Simulation summary

Within r2SCANh, PtTl2F6 (P-3m1) (-3% uniaxial strain along [1-100]) is found to have a theoretical band gap Eg of 3.45 eV.